Simulation summary

r²SCAN predicts that AgPtMg6 [R-3m] has a cell volume (hexagonal axes, Z = 3) of 440.9 Å³.